Formula	Symmetry	System	Theory	Remark	Result
Ca$_{2}$O$_{5}$W	P2$_{1}$/c, no. 14	mobile electrons	HSE06 + spin-orbit coupling	-	maximum S²σ/τ at room temperature 16 ×10¹⁰ W/(m K² s); maximum S²σ/τ at 600 K 27 ×10¹⁰ W/(m K² s); maximum S²σ/τ at 900 K 30 ×10¹⁰ W/(m K² s)
MoO$_{12}$Sc$_{6}$	R-3, no. 148	mobile electrons	r2SCAN + spin-orbit coupling	The electrons are so heavy that they may hop rather than move in bands, which the calculation assumes	maximum S²σ/τ at room temperature 6.7 ×10¹⁰ W/(m K² s); maximum S²σ/τ at 600 K 5.9 ×10¹⁰ W/(m K² s); maximum S²σ/τ at 900 K 5.8 ×10¹⁰ W/(m K² s)
rhombohedral Ba<sub>2</sub>PrSbO<sub>6</sub>	R-3, #148	conduction electrons	HSE06 hybrid DFT	-	maximum S²σ/τ at room temperature 9.6 ×10¹⁰ W/(m K² s); maximum S²σ/τ at 600 K 28 ×10¹⁰ W/(m K² s); maximum S²σ/τ at 900 K 49 ×10¹⁰ W/(m K² s)
ordered Sr$_{0.5}$Ca$_{0.5}$F$_{2}$	R-3m, no. 166	hole carriers	HSE06 + spin-orbit coupling	-	maximum S²σ/τ at room temperature 23 ×10¹⁰ W/(m K² s); maximum S²σ/τ at 600 K 26 ×10¹⁰ W/(m K² s); maximum S²σ/τ at 900 K 22 ×10¹⁰ W/(m K² s)
Ba$_{3}$O$_{7}$Sr$_{4}$	Immm, no. 71	hole carriers	HSE06 + spin-orbit coupling	-	maximum S²σ/τ at room temperature 21 ×10¹⁰ W/(m K² s); maximum S²σ/τ at 600 K 51 ×10¹⁰ W/(m K² s); maximum S²σ/τ at 900 K 68 ×10¹⁰ W/(m K² s)
Sb2Se3	P21/m	electrons	HSE06 + spin-orbit coupling	-	maximum S²σ/τ at room temperature 6.3 ×10¹⁰ W/(m K² s); maximum S²σ/τ at 600 K 20 ×10¹⁰ W/(m K² s); maximum S²σ/τ at 900 K 36 ×10¹⁰ W/(m K² s)
AlLiSi	F-43m, no. 216	mobile electrons	r2SCAN + spin-orbit coupling	The undoped crystal's own electrons and holes change the coefficient by 10 μV/K or more up to 10¹⁹ per cm³ at 600 K and up to 10²⁰ at 900 K, and the second set's often at heavier doping and lower temperature too. Those values, of which some even have their sign reversed, hang on the gap, and on giving electrons and holes the same relaxation time. r2SCAN usually makes a gap too narrow. HSE06 gives these bands a gap of 0.47 eV	maximum PF/τ at 900 K with a Seebeck coefficient of at least 100 μV/K in magnitude 42 ×10¹⁰ W/(m K² s)
Ca$_{3}$O$_{6}$Se	R-3, no. 148	mobile electrons	r2SCAN + spin-orbit coupling	-	maximum S²σ/τ at room temperature 3.7 ×10¹⁰ W/(m K² s); maximum S²σ/τ at 600 K 10 ×10¹⁰ W/(m K² s); maximum S²σ/τ at 900 K 16 ×10¹⁰ W/(m K² s)
AgGeO$_{5}$Sb	C2/c, no. 15	mobile electrons	HSE06 + spin-orbit coupling	-	maximum S²σ/τ at room temperature 2.3 ×10¹⁰ W/(m K² s); maximum S²σ/τ at 600 K 6.5 ×10¹⁰ W/(m K² s); maximum S²σ/τ at 900 K 12 ×10¹⁰ W/(m K² s)
AlKMo$_{2}$O$_{8}$	P-3m1, no. 164	mobile electrons	r2SCAN + spin-orbit coupling	The electrons are so heavy that they may hop rather than move in bands, which the calculation assumes	maximum S²σ/τ at room temperature 19 ×10¹⁰ W/(m K² s); maximum S²σ/τ at 600 K 20 ×10¹⁰ W/(m K² s); maximum S²σ/τ at 900 K 18 ×10¹⁰ W/(m K² s)
AlGeNa	P4/nmm, no. 129	hole carriers	HSE06 + spin-orbit coupling	-	maximum S²σ/τ at room temperature 18 ×10¹⁰ W/(m K² s); maximum S²σ/τ at 600 K 36 ×10¹⁰ W/(m K² s); maximum S²σ/τ at 900 K 50 ×10¹⁰ W/(m K² s)
Cd2Ge2AsP3	C2	holes	r2SCAN + spin-orbit coupling	The undoped crystal's own electrons and holes change the coefficient by 10 μV/K or more up to 10¹⁸ per cm³ at 900 K, and the second set's often at heavier doping and lower temperature too. Those values hang on the gap, and on giving electrons and holes the same relaxation time. r2SCAN usually makes a gap too narrow. HSE06 gives these bands a gap of 1.34 eV	maximum PF/τ at room temperature with a Seebeck coefficient of at least 100 μV/K in magnitude 7.4 ×10¹⁰ W/(m K² s); maximum PF/τ at 600 K with a Seebeck coefficient of at least 100 μV/K in magnitude 34 ×10¹⁰ W/(m K² s)
Ba$_{2}$O$_{21}$Ta$_{6}$Te$_{2}$	C2/m, no. 12	mobile electrons	r2SCAN + spin-orbit coupling	-	maximum S²σ/τ at room temperature 16 ×10¹⁰ W/(m K² s); maximum S²σ/τ at 600 K 36 ×10¹⁰ W/(m K² s); maximum S²σ/τ at 900 K 50 ×10¹⁰ W/(m K² s)
ordered MgSe$_{0.5}$S$_{0.5}$	I-42d, no. 122	mobile electrons	r2SCAN + spin-orbit coupling	-	maximum S²σ/τ at room temperature 6.0 ×10¹⁰ W/(m K² s); maximum S²σ/τ at 600 K 21 ×10¹⁰ W/(m K² s); maximum S²σ/τ at 900 K 40 ×10¹⁰ W/(m K² s)
HLaO	P4/nmm, no. 129	hole carriers	r2SCAN + spin-orbit coupling	-	maximum S²σ/τ at 600 K 7.5 ×10¹⁰ W/(m K² s)
F$_{7}$YZr	P2$_{1}$, no. 4	hole carriers	r2SCAN + spin-orbit coupling	The holes are so heavy that they may hop rather than move in bands, which the calculation assumes	maximum S²σ/τ at room temperature 3.4 ×10¹⁰ W/(m K² s); maximum S²σ/τ at 600 K 3.1 ×10¹⁰ W/(m K² s); maximum S²σ/τ at 900 K 3.5 ×10¹⁰ W/(m K² s)